Computed values

## FrTe2Y (P63/mmc)
PET-MAD-S 1.6 (machine-learned potential) results
lowest optical phonon at the zone centre (negative if imaginary): 24.32 cm⁻¹

## AsGa3Se2SiTe (P3m1)
DD-r2SCANH with spin-orbit coupling results
theoretical band gap: 1.14 eV

## SrIrSn3 (I4mm)
r2SCAN meta-GGA results
reflectance (450 nm): 50 %
reflectance (550 nm): 51 %
reflectance (633 nm): 53 %
reflectance (650 nm): 54 %

## Be3N2 (P63/mmc)
r2SCAN meta-GGA results
distance to the next valence band: 0.00 eV

## Ba2ScVO6 (Fm-3m)
r2SCAN meta-GGA results
energy above hull: 83 meV/atom
cohesive energy: 6.20 eV/atom
density: 5.95 g/cm³

## CoGaPu (P-62m)
r2SCAN meta-GGA results
states at Fermi level with spin-orbit coupling: 1.02 per eV per atom

## CoCuMoRh (F-43m)
PBEsol+DMFT results
remark: not the ground state
theoretical band gap: 0.00 eV

## CuZr3 (P4/mmm)
r2SCAN meta-GGA results
rms displacement along one axis at 0 K (Zr): 0.039 Å
rms displacement along one axis at 0 K (Cu): 0.053 Å

## AsCaMgSbSr (Cmc21)
r2SCAN+rVV10 results
volume: 29.4 Å³ per atom

## Cr3Hf2Pt (R-3m)
DFT (PBEsol) results
remark: without LO-TO splitting
highest zone-center phonon frequency: 319 cm⁻¹

## CoFe3 (P4/mmm)
r2SCAN meta-GGA results
mean on site force constant (Fe): 194 N/m
mean on site force constant (Co): 191 N/m

## amorphous Te-Ge-Sb (17 at.% Ge and 17 at.% Sb, balance Te)
HSE06 hybrid DFT results
remark: a learned potential made the glass
theoretical gap without tail states: 1.213 eV

## Mo2TaV6 (C2/m)
r2SCAN meta-GGA results
formation energy: -0.06 eV per atom

## Cu2HfS2Se (C2/m)
r2SCAN with spin–orbit coupling results
remark: The undoped crystal's own electrons and holes change the coefficient by 10 μV/K or more up to 10¹⁹ per cm³ at 900 K, and the second set's often at heavier doping and lower temperature too. Those values hang on the gap, and on giving electrons and holes the same relaxation time. r2SCAN usually makes a gap too narrow
undoped Seebeck coefficient with scattering by density of states (600 K): -212 μV/K
undoped Seebeck coefficient with scattering by density of states (900 K): -302 μV/K

## Al5Fe2Ge3 (Cm)
r2SCAN meta-GGA results
formation energy: 0.03 eV per atom

## Al3Os2 (I4/mmm)
r2SCAN meta-GGA results
width of hyperbolic range: 0.68 eV
mean interband ε2 from 800 to 2500 nm: 6.0

## NbS6Ta2 (C2/m)
r2SCAN+rVV10 results
elastic constant (C11): 56.7 GPa
elastic constant (C12): 17.8 GPa
elastic constant (C13): 50.6 GPa
elastic constant (C22): 172 GPa
elastic constant (C23): 24.0 GPa
elastic constant (C33): 81.4 GPa

## CaPd3Pt6Sr2 (R-3m)
r2SCAN meta-GGA results
nearest neighbours (Pd–Pt): 2.69 Å
nearest neighbours (Sr–Pt): 3.12 Å
nearest neighbours (Ca–Pd): 3.13 Å

## CaSe4Y2 (Cmcm)
r2SCAN+rVV10 shifted to the HSE06 gap results
refractive index at long wavelengths: 2.52
electronic permittivity: 6.33
refractive index at 589 nm: 2.73
birefringence at long wavelengths: 0.047
birefringence at 589 nm: 0.088
onset of direct absorption at 1 per μm: 2.47 eV

## AuCuGe2Sr (I-4m2), +1.5% (001) biaxial strain
HSE06 hybrid DFT results
theoretical band gap: 0.00 eV

## film of cubic La2Zr2O7(110) on cubic Cu3TaS4(110)
r2SCAN+rVV10 results
work of separation: 0.78 J/m²
shortest distance across: 1.88 Å
interface dipole: -0.81 eV

## β-tricalcium dinitride, phosphorus substitutional on nitrogen, under the most favorable growth conditions for the defect
r2SCAN with HSE06 band edges results
formation energy with Fermi level at valence band top (charge +2): 1.60 eV
formation energy with Fermi level at valence band top (charge +1): 1.24 eV
formation energy with Fermi level at valence band top (charge 0): 1.46 eV

## CdTe(001)/W interface
r2SCAN with HSE06 band edges results
remark: this method failed a lab check: a barrier's change between two contacts on one III–V crystal; this method failed a lab check: a barrier's change between two nitrides or other such compounds on Si or Ge
electron barrier: 0.701 eV
hole barrier: 0.542 eV
measured: W on CdTe: Schottky barrier for holes 1.05 eV

## CuPd3Sc4 (P4/mmm)
r2SCAN meta-GGA results
elastic constant (C11): 166 GPa
elastic constant (C12): 93.8 GPa
elastic constant (C13): 84.9 GPa
elastic constant (C33): 173 GPa
elastic constant (C44): 45.5 GPa
elastic constant (C66): 48.6 GPa